DFT results

We ran HSE06 on Cd2Sn2As3P in C2 and found that its total magnetic moment is 0.00 μB per formula unit.